DFT results

* B5CN4 (I-4m2): a learned potential, on a structure that the potential relaxed and DFT didn't mean atomic volume of the structure optimised with a machine-learned potential and not with DFT 6.01 A^3/atom, energy of formation ΔE_f from a machine-learned interatomic potential at the geometry optimized with that potential rather than DFT -0.964 eV/atom, ΔE_MLIP vs. competing phases (MLIP-relaxed, not DFT-relaxed) 119 meV per atom
* Sn8BeLa16Ca7O48 (P1, triclinic): a learned potential, on a structure that the potential relaxed and DFT didn't mean atomic volume of the structure optimised with a machine-learned potential and not with DFT 14.08 A^3/atom, energy of formation ΔE_f from a machine-learned interatomic potential at the geometry optimized with that potential rather than DFT -3.160 eV/atom, ΔE_MLIP vs. competing phases (MLIP-relaxed, not DFT-relaxed) 53 meV per atom
* cesium germanide Cs5Ge3 (C2, monoclinic): a learned potential, on a structure that the potential relaxed and DFT didn't mean atomic volume of the structure optimised with a machine-learned potential and not with DFT 55.08 A^3/atom, energy of formation ΔE_f from a machine-learned interatomic potential at the geometry optimized with that potential rather than DFT -0.160 eV/atom, ΔE_MLIP vs. competing phases (MLIP-relaxed, not DFT-relaxed) 41 meV per atom
* silver palladium platinum sulfide Ag2PdPtS4 (C2/m, monoclinic): a learned potential, on a structure that the potential relaxed and DFT didn't mean atomic volume of the structure optimised with a machine-learned potential and not with DFT 20.13 A^3/atom, energy of formation ΔE_f from a machine-learned interatomic potential at the geometry optimized with that potential rather than DFT -0.231 eV/atom, ΔE_MLIP vs. competing phases (MLIP-relaxed, not DFT-relaxed) 55 meV per atom
* bismuth scandium telluride BiSc3Te6 (Cm, monoclinic): a learned potential, on a structure that the potential relaxed and DFT didn't mean atomic volume of the structure optimised with a machine-learned potential and not with DFT 31.16 A^3/atom, energy of formation ΔE_f from a machine-learned interatomic potential at the geometry optimized with that potential rather than DFT -1.086 eV/atom, ΔE_MLIP vs. competing phases (MLIP-relaxed, not DFT-relaxed) 21 meV per atom